crystal & space group & method & result \\
\hline
orthorhombic barium metasilicate & - & r2SCAN0 & net magnetization 0.0 μ_B/atom \\
Sc6Mg7 & R-3m & r²SCAN & bulk modulus B_0 50 GPa \\
Na2Po & Fm-3m & r2SCAN shifted to the HSE06 gap + SOC & direct optical absorption coefficient α at λ = 589 nm 5.6 per μm; theoretical maximum power conversion efficiency of a 0.5 μm thick solar cell from direct absorption 31.6 % \\
Y2In5Ga & Pbam & r²SCAN & Y 4d orbital occupancy per atom 2.3; DOS-weighted average of E − E_F over occupied Y 4d states -2.26 eV; In 5s orbital occupancy per atom 1.1; DOS-weighted average of E − E_F over occupied In 5s states -5.57 eV; In 5p orbital occupancy per atom 1.9; DOS-weighted average of E − E_F over occupied In 5p states -3.20 eV \\